Simulation summary

r2SCAN+rVV10 gives tetragonal MgSn2As2 (space group I4_1/amd, No. 141) an E_form of -0.26 eV atom⁻¹. r²SCAN gives tetragonal La3Au2Zn (space group P4/mmm, No. 123) an E_form of -0.67 eV atom⁻¹. r²SCAN gives YNiSi2 (space group R-3m) an E_form of -0.81 eV atom⁻¹. PET-OMAD-S (machine-learned potential) gives hexagonal ScTiB4 (space group P6/mmm, No. 191) (1/1 superlattice) an E_form of -1.02 eV atom⁻¹. r²SCAN predicts that CuGa4 (space group Cmcm) has an E_form of 0.01 eV atom⁻¹. r²SCAN gives cubic Sr4Ir6O19 (space group I23, No. 197) an E_form of -1.56 eV atom⁻¹. r²SCAN predicts that tetragonal Y5SiSe4 (space group I4/m, No. 87) has an E_form of -1.88 eV atom⁻¹. r2SCAN+rVV10 predicts that monoclinic Tl2ScPaSe4 (space group P2/m, No. 10) has an E_form of -1.27 eV atom⁻¹. PBEsol predicts that Ti2GeC MAX phase (space group P6_3/mmc, No. 194) has an E_form of -0.90 eV atom⁻¹. r²SCAN gives Ni3Rh7 (space group P-1) an E_form of 0.04 eV atom⁻¹. r²SCAN predicts that trigonal Mg3Zn5S7Se (space group P3m1, No. 156) has an E_form of -1.21 eV atom⁻¹. r²SCAN gives hexagonal MgTa3B8 (space group P6/mmm, No. 191) an E_form of -0.60 eV atom⁻¹. rev-vdW-DF2 predicts that Y2SnSe2 (space group P4/nmm) has an E_form of -1.54 eV atom⁻¹. vdW-DF3-opt1 predicts that monoclinic CaP4 (space group P2_1/c, No. 14) has an E_form of -0.52 eV atom⁻¹. r²SCAN predicts that orthorhombic ScGaAl (space group Immm, No. 71) has an E_form of -0.57 eV atom⁻¹. r²SCAN gives TiCo6P4 (space group P-6m2) an E_form of -0.62 eV atom⁻¹. r2SCAN+SOC predicts that monoclinic La2Zn3Al (space group Cm, No. 8) has an E_form of -0.44 eV atom⁻¹. LDA gives rhombohedral TiSn2Se6 (space group R-3, No. 148) (remark: doubtful: it includes the strain energy of another functional's geometry) an E_form of -0.55 eV atom⁻¹. r²SCAN gives Sr2YNbO6 (space group P21/c) an E_form of -3.39 eV atom⁻¹. r²SCAN predicts that monoclinic Pr3AsO6 (space group Cc, No. 9) has an E_form of -3.04 eV atom⁻¹. r²SCAN predicts that tetragonal Pt2NiAl3 (space group P-4m2, No. 115) has an E_form of -0.72 eV atom⁻¹. r²SCAN gives tetragonal Sc2CoGaC (space group P4/mmm, No. 123) an E_form of -0.53 eV atom⁻¹. r2SCAN+U predicts that NiMn2O6 (space group P-31m) has an E_form of -1.39 eV atom⁻¹. r2SCAN+rVV10 gives Fr2RbAsI6 (space group Fm-3m) an E_form of -1.08 eV atom⁻¹.